DFT results

## Nb<sub>3</sub>Ir<sub>4</sub>Ga (P4/mmm)
r2SCAN results
reflectance (450 nm): 56 %
reflectance (550 nm): 57 %
reflectance (633 nm): 52 %
reflectance (650 nm): 51 %

## AuZn<sub>3</sub> (Pm-3n), Zn 2p, reference: zinc, in space group 194
r2SCAN results
binding energy from the Fermi level: 1021.86 eV
binding energy shift: 0.06 eV
initial state part of the shift: -0.09 eV
screening part of the shift: 0.15 eV

## alpha-ZrCr<sub>2</sub>
r2SCAN results
spin moment of Cr: 2.66 μB

## nickel phosphorus trisulfide (NiPS<sub>3</sub>) (C2/m), at T = 600 K
r2SCAN+rVV10 results
lattice thermal conductivity (a): 6.4 W/(m K)
lattice thermal conductivity (b): 5.8 W/(m K)
lattice thermal conductivity (c): 1.6 W/(m K)

## I4/mmm Bi2O2Se(112) on P4/mmm K2PdCl4(201)
r2SCAN+rVV10 results
work of separation: 0.37 J/m²
shortest distance across: 2.72 Å

## Ti8O13 (R-3)
r2SCAN+U+rVV10 results
density: 3.91 g/cm³
energy above competing phases: 38 meV/atom

## Ba<sub>8</sub>SbP<sub>3</sub>Br<sub>4</sub> (R-3m)
r2SCAN+rVV10 results
theoretical band gap: 1.22 eV

## La2InSn (P4/mmm), on the lattice of La2InGa
HSE06 results
density of states within about 0.2 eV of the Fermi level: 0.870 states/eV per atom
mean Fermi velocity: 3.923 10⁵ m/s